{"formula": "monoclinic intermetallic Ba₃Sr₆Ca₂", "sg": "C2/m", "xc": "r2SCAN meta-GGA", "conventional cell volume (Z = 2) [Å³]": 1249}
{"formula": "orthorhombic intermetallic Cd₄LaZn", "sg": "Pmma", "xc": "r2SCAN meta-GGA", "conventional cell volume [Å³]": 277.9, "number of formula units Z": 2, "volume per atom [Å³]": 23.16}
{"formula": "monoclinic strontium rhodium arsenide Sr₂Rh₃As₂", "sg": "C2/m", "xc": "r2SCAN meta-GGA", "conventional cell volume (Z = 2) [Å³]": 291.6}
{"formula": "Sc3Zr2N4", "sg": "R-3m", "xc": "PET-OMAD-S (machine-learned potential)", "conventional cell volume (hexagonal axes, 27 atoms) [Å³]": 345.5}
{"formula": "MgHf3N4", "sg": "I4/mmm", "xc": "DFT (PBEsol)", "conventional cell volume (Z = 2) [Å³]": 176.9, "volume per atom [Å³]": 11.06}
{"formula": "tetragonal intermetallic YHfNi", "sg": "P4/nmm", "xc": "DFT (PBEsol)", "conventional cell volume (6 atoms) [Å³]": 125.4, "volume per atom [Å³]": 20.89}
{"formula": "orthorhombic niobium silicide Nb₅Si", "sg": "Cmmm", "xc": "HISS", "conventional cell volume (12 atoms) [Å³]": 204.4}
{"formula": "cubic cesium vanadium chloride Cs₆VCl₈", "sg": "Fm3̄m", "xc": "r²SCAN+U+rVV10", "conventional cell volume [Å³]": 2449, "number of formula units Z": 4}